Calculated properties

Within r2SCAN meta-GGA, MgO (P3m1) is found to have an oxygen 2p occupation number per atom of 5.5 and a normalized first moment of the occupied O 2p projected density of states about the VBM of -1.16 eV.

Within r²SCAN+rVV10, BaAg2SiTe3Se (Cm) is found to have a principal EFG component Vzz at the Si site of 0.82 ×10²¹ V/m², an asymmetry parameter of the electric field gradient at Si of 0.92, a principal EFG component Vzz at the Se site of 24.5 ×10²¹ V/m² and an asymmetry parameter of the electric field gradient at Se of 0.63.

Within r2SCAN meta-GGA, Li5Nb6O18 (P1) is found to have a shear modulus of elasticity of 63 GPa and an E of 158 GPa.

Within r2SCAN meta-GGA, Ca2Pt3ZnGa4 (P-4m2) is found to have an ε″ (interband, 0.5 eV) of 88, an ε″ (interband, 0.75 eV) of 52, an ε″ (interband, 1 eV) of 42, an ε″ (interband, 1.25 eV) of 32, an ε″ (interband, 1.5 eV) of 21 and an ε″ (interband, 2 eV) of 12.

AgTaWO6 (R3) was studied in r2SCAN meta-GGA, where its electron DOS effective mass equals 3.9 m_e, its effective conduction band density of states (300 K) equals 1.9e+20 cm^-3, its energy difference between the first and second conduction bands equals 0.00 eV, its hole eff. mass equals 2.5 m_e, its m*_DOS,h equals 9.7 m_e and its valence-band effective DOS at 300 K equals 7.6e+20 cm^-3.

AlCrW2O8 (P2/c) was studied in r²SCAN+U, where its nearest-neighbour bond length d(W–O) equals 1.86 Å, its nearest-neighbour bond length d(Al–O) equals 1.88 Å and its nearest-neighbour bond length d(Cr–O) equals 1.96 Å.

Within r2SCAN meta-GGA, MnPd6Ag3 (P21/m) is found to have a maximum ρλ over the transport axes of 25.9 ×10⁻¹⁶ Ω m².

NaNpWO4(SO4) (C2) was studied in r2SCAN meta-GGA, where its nearest-neighbour bond length d(S–O) equals 1.49 Å, its nearest-neighbour bond length d(W–O) equals 1.78 Å, its nearest-neighbour bond length d(Np–O) equals 2.39 Å and its nearest-neighbour bond length d(Na–O) equals 2.45 Å.